crystal & symmetry & theory & conventional cell volume (Z = 1) [Å³] \\
\hline
Ba2GeTe2F2 & P-4m2 & SCAN+rVV10 & 200.7 \\